Simulation summary

fluoroperoxyl (O2F) (Cm, no. 8); HSE06; max abs(m) in O atomic spheres: 0.45 μ_B; max abs(m) in F atomic spheres: 0.35 μ_B
manganese(II) borohydride (Mn(BH4)2) (I4_1/acd, no. 142); HSE06; calculated bandgap energy: 5.34 eV
TiW2Cu (P4mm, no. 99); HSE06; calculated bandgap energy: 0.00 eV
Fe3Al2Si (P4/mmm, no. 123); r2SCAN (remark: without LO-TO splitting); highest optical phonon frequency at Γ: 413 cm-1
zinc-blende indium(III) phosphide, conduction electrons; PBEsol on HSE06 bands; drift mobility at 300 K: 4900 cm²/(V s); weighted carrier mobility at 300 K: 130 cm²/(V s); diffusivity at 300 K: 130 cm²/s; momentum relaxation time at 300 K: 270 fs; percent of resistivity from LA and TA phonons (rounded to the nearest 5%): 0.00; 300 K effective mass for conductivity calculations: 0.095 m_e
Y4Rh3Ga (Pmm2, no. 25); r2SCAN; number of electrons in occupied 4d states per Y atom: 1.9; band center ε_4d − EF of occupied Y states: -2.04 eV; number of electrons in occupied 4d states per Rh atom: 8.5; band center ε_4d − EF of occupied Rh states: -2.22 eV; number of electrons in occupied 4s states per Ga atom: 1.2; band center ε_4s − EF of occupied Ga states: -6.63 eV
Rb2CeU3O12 (R-3m, no. 166); r2SCAN; main component Vzz of the EFG tensor at U: 13.4 ×10²¹ V/m²; U-site field-gradient asymmetry parameter: 0.87
Cu3Co9O16 (C222); r2SCAN+U; electron band mass: 34.00 m_e